We ran HSE06 on Cs3LuSb2O6 (space group P-3m1) and found that its calculated E_g (direct) is 3.83 eV, its calculated band gap with SOC is 3.63 eV and its calculated smallest direct gap including spin–orbit coupling (SOC) is 3.78 eV.

We ran r²SCAN on Bi4O5F2 (space group No. 4) and found that its formation energy relative to the convex hull is 22 meV atom⁻¹, its cohesive energy per atom is 3.90 eV atom⁻¹, its volumetric mass density is 8.04 g/cm3 and its formation energy with SOC is -1.460 eV atom⁻¹.

When Y3GaSe4S2 (space group P1) is calculated with PBEsol, the calculated bandgap is 1.44 eV.

We ran HSE06 on CrVO4-type thallium(III) phosphate and found that its electronic part of the relative permittivity (ε_el) is 3.40, its optical index n is 1.84, its birefringence Δn is 0.065, its reflectance R (hν < E_g) is 0.088 and its clamped-ion polarisability is 8.36 Å³ per formula unit.

When Re2LaKO6 (space group No. 65) is calculated with HSE06, the calculated E_g (direct) is 2.64 eV, the volumetric mass density is 8.60 g/cm3 and the decomposition energy ΔE_d (compound minus competing phases) is 101 meV atom⁻¹.

When amorphous Ti62Ge27Zr11 oxide is calculated with r2SCAN+rVV10 (remark: a learned potential made the glass), the specific mass is 4.26 g/cm3.

When BiInSb2O8 (space group No. 82) is calculated with mBJ, the calculated bandgap is 3.09 eV.

When HgAg2GeSe3S (space group No. 8) is calculated with G0W0@r2SCAN (with r2SCAN's spin-orbit coupling added), the calculated direct bandgap E_g,dir (G0W0 with SOC) is 0.73 eV and the calculated difference between the direct and fundamental band gaps (G0W0+SOC) is 0.00 eV.

We ran r2SCAN+rVV10 on 4H SiC(10-10)/Cs2P3(001) (Fmmm) and found that its ideal work of separation (W_sep) is 0.49 J m-2, its minimum interfacial distance is 3.16 Å and its interfacial dipole energy is 3.11 eV.

When Ag8SF6 (space group No. 148) is calculated with TASK, the calculated min. direct gap minus E_g (TASK mGGA) is 0.19 eV.

When Ba vacancy in BaMgBiF (space group P4/nmm) is calculated with HSE06 (remark: further charges may be stable), the acceptor level (0/1-) above E_v is 0.05 eV, the acceptor level (0/1-) below E_c is 1.45 eV, the double acceptor level (1-/2-) above E_v is 0.19 eV and the double acceptor level (1-/2-) below E_c is 1.31 eV.

We ran r2SCAN+U on V4O5F7 (space group No. 1) and found that its Néel temperature is 33 K, its mean-field estimate of the ordering temperature is 199 K, its Weiss temperature θ_W is 168 K, its total magnon bandwidth W_mag is 215 meV and its maximum spin-wave velocity is 5.1 km s⁻¹.

We ran LDA on V2Zr4CN5 (space group No. 156) (remark: doubtful: it includes the strain energy of another functional's geometry) and found that its formation energy per atom is -1.51 eV atom⁻¹.

We ran r2SCAN+D3(BJ) on AgCsSi2 (space group No. 131) and found that its calculated bandgap is 0.74 eV.

When a Fe atom occupying a Ta lattice site in anosovite-type tantalum(V) nitride (at (0, 0.13, 0.56), Wyckoff 8f, μ_i from equilibrium with the crystal's decomposition phases) is calculated with r2SCAN with HSE06 band edges (remark: further charges may be stable), the formation energy (E_F = E_g/2) is 3.86 eV.

We ran r²SCAN on Ca2Rh2Zn (space group Immm) and found that its shear modulus is 30.4 GPa, its tensile modulus is 81.2 GPa, its transverse contraction ratio is 0.33, its volumetric mass density is 5.82 g/cm3, its bulk modulus under hydrostatic loading is 79.2 GPa and its universal anisotropy index A^U is 0.84.

We ran r2SCAN + spin-orbit coupling on electrons as charge carriers in WCaON2 (space group No. 1) (remark: The undoped crystal's own electrons and holes change the coefficient by 10 μV/K or more up to 10¹⁸ per cm³ at 900 K, and the second set's often at heavier doping and lower temperature too. Those values hang on the gap, and on giving electrons and holes the same relaxation time. r2SCAN usually makes a gap too narrow. HSE06 gives these bands a gap of 1.62 eV) and found that its Seebeck coefficient S at room temperature and doping concentration 1e+18 cm⁻³ is -530 μV K⁻¹, its Seebeck coefficient S at room temperature and doping concentration 1e+19 cm⁻³ is -335 μV K⁻¹, its Seebeck coefficient S at room temperature and doping concentration 1e+20 cm⁻³ is -163 μV K⁻¹ and its Seebeck coefficient S at room temperature and doping concentration 1e+21 cm⁻³ is -45 μV K⁻¹.

We ran r²SCAN on ZnPt2Nb (space group No. 123) and found that its density of states at the Fermi energy including spin-orbit interaction is 0.33 per eV per atom and its atomisation energy per atom including spin-orbit effects is 5.22 eV atom⁻¹.

We ran SevenNet-l3i5+D3(BJ) (machine-learned potential) on Zn2SiO4 (space group Imma) and found that its softest optical mode frequency at q = 0 (negative if unstable) is 93.78 cm^-1.

We ran r²SCAN on Sr2TiO4 (space group P21/c) and found that its elastic constant C44 is 37.6 GPa, its elastic constant C55 is 31.2 GPa, its elastic constant C66 is 36.6 GPa, its elastic constant C15 is -3.0 GPa, its elastic constant C25 is -0.5 GPa and its elastic constant C35 is 12.1 GPa.

We ran r²SCAN on Ir-193 Mossbauer data on Ir2CuO6 (space group No. 136) and found that its Ir isomer shift δ (vs. Ir metal) is -0.18 mm/s.

We ran r²SCAN on RhPt3Sn4 (space group P2/m) and found that its orbital-resolved DOS at E_F for Rh 4d (eV⁻¹ per Rh atom) is 0.43, its orbital-resolved DOS at E_F for Pt 5d (eV⁻¹ per Pt atom) is 0.23, its orbital-resolved DOS at E_F for Sn 5s (eV⁻¹ per Sn atom) is 0.062 and its orbital-resolved DOS at E_F for Sn 5p (eV⁻¹ per Sn atom) is 0.39.

When GaGeTe (space group R-3m) is calculated with r²SCAN, the volume per atom is 28.7 Å³ per atom.

We ran PBEsol on Fr4AgAu3S4 (space group C2/m) and found that its reciprocal of the direction-averaged inverse hole effective mass is 0.953 m₀, its shear modulus (VRH average) is 5.11 GPa, its Young's modulus (Voigt–Reuss–Hill average) is 13.30 GPa, its highest zone-center phonon frequency of the computed cell is 338.0 cm^-1, its alloy formation enthalpy from the Cmcm parent compounds FrAgS and FrAuS is -1.171 meV atom⁻¹ and its Poisson's ratio from the Hill-averaged bulk and shear moduli is 0.301.